Simulation summary

Within MACE-MPA-0 (machine-learned potential), GaInAl4P4As2 (space group Cm) is found to have a volume of the unit cell of 538.9 Å³ and a number of formula units Z of 2. Sc(OCN)(OH)2 (space group Cc) was studied in HSE06, where its unit cell volume (32 atoms) equals 405.8 Å³. Within LDA, SnPb2Br6 (space group R-3m) is found to have a unit cell volume (hexagonal axes) of 862.9 Å³ and a number of atoms in the cell of 27. Ca2SSe (space group R-3m) was studied in r2SCAN-L, where its cell volume V (hexagonal axes) equals 290.9 Å³ and its number of formula units Z equals 3.